{"compound": "GaHf7Ge15AsO48", "space_group": "P1", "method": "DFT (r2SCAN)", "magnetic moment [Bohr magnetons per atom]": 0.00}
{"compound": "PuU2Rb3O9", "space_group": "P-3m1", "method": "DFT (r2SCAN)", "magnetic moment [Bohr magnetons per atom]": 0.00}
{"compound": "Fe2MgCu3O8", "space_group": "R-3m", "method": "r2SCAN+U", "magnetic moment [Bohr magnetons per atom]": 0.36}
{"compound": "CrTl3Rb3Br8", "space_group": "C2/m", "method": "r2SCAN+U+rVV10", "magnetic moment [Bohr magnetons per atom]": 0.27}